Compound, Symmetry, Theory, Result
P2Br2Cl5, R3, r2SCAN+D4, "cell volume (hexagonal axes, 54 atoms) 1676 Å³"
hexagonal Ta₃Te₄, P6₃/m, DFT (PBEsol), cell volume 350.0 Å³; number of atoms in the cell 14